DFT results

simple cubic Ge by r2SCAN -> unit cell volume 19.24 Å³, number of atoms in the cell 1
K2Sb2HfS6 (P-3) by MACE-MPA-0 (machine-learned potential) -> volume of the conventional unit cell (11 atoms) 307.9 Å³, volume per atom 27.99 Å³